La3Mg7Ir4 [C2/m] | r2SCAN meta-GGA | theoretical energy gap: 0.0 eV
tetragonal FrK2NbO4 [I-42m] | HISS | theoretical energy gap: 5.8 eV
triclinic CsH7P4 [P1] | HSE06 hybrid DFT | theoretical energy gap: 2.8 eV
triclinic Cl8Cu2KV [P-1] | HSE06 hybrid DFT | theoretical energy gap: 0.8 eV